DFT results

crystal  symmetry  method  result
CdInAsTe  R3m  LDA  unit-cell volume (hexagonal axes, Z = 3) 358.0 Å³; volume per atom 29.84 Å³
lithium niobate-type zinc metagermanate  -  HSE06  unit-cell volume (hexagonal axes) 284.1 Å³; number of atoms in the cell 30
B2 YIr  -  PBEsol  unit-cell volume (Z = 1) 38.68 Å³
Hf3ZrNb2N6  P-6m2  MACE-MPA-0 (machine-learned potential)  unit-cell volume 136.7 Å³; number of formula units Z 1
Rb3Sb7  P63, no. 173  r²SCAN  unit-cell volume 955.6 Å³; number of formula units Z 2
CaMgCu4Si2Se6Te2  Cm, no. 8  PBEsol  unit-cell volume (32 atoms) 742.8 Å³
HfSnTe2Se2  C2, no. 5  PBE  unit-cell volume 460.3 Å³; number of formula units Z 2
Y6AsPS4  C2/m  r²SCAN  unit-cell volume (24 atoms) 528.5 Å³
In5Ge  Cmmm, no. 65  r2SCAN+rVV10  unit-cell volume 298.7 Å³; number of atoms in the cell 12; volume per atom 24.89 Å³
Ra2MnSiO6  P-3m1  r2SCAN+U  unit-cell volume (Z = 1) 141.7 Å³; volume per atom 14.17 Å³
PbCdTe2  R-3m, no. 166  TPSS  unit-cell volume (hexagonal axes) 377.9 Å³; number of atoms in the cell 12; volume per atom 31.49 Å³
Mg2ScCu  I4/mmm, no. 139  r²SCAN  unit-cell volume 312.4 Å³; number of formula units Z 4